| Compound | Symmetry | Theory | Result |
|---|---|---|---|
| KNa3Se2 | P-4m2 | SevenNet-l3i5+D3(BJ) (machine-learned potential) | cell volume 168.7 Å³; number of formula units Z 1 |
| V2IrC | P63/mmc | r2SCAN | unit cell volume 91.06 Å³; number of atoms in the cell 8 |
| BaTiS3 | Pm-3m | PBE | conventional cell volume (Z = 1) 113.1 Å³ |
| PtAl5 | I4/mcm | r²SCAN+SOC | unit cell volume 402.5 Å³; number of formula units Z 4; volume per atom 16.77 Å³ |
| GeIr2O6 | P-421m | r2SCAN | unit cell volume 367.2 Å³; number of formula units Z 4 |
| Sr3CaIr2Rh6 | R3m | PBEsol | cell volume V (hexagonal axes) 660.5 Å³; number of formula units Z 3; volume per atom 18.35 Å³ |
| Mg4CuGa | I422 | r2SCAN | unit-cell volume 226.4 Å³; number of atoms in the cell 12; volume per atom 18.87 Å³ |
| Sc6AlGaSi4 | C2/m | vdW-DF2 | volume of the conventional unit cell 470.6 Å³; number of formula units Z 2 |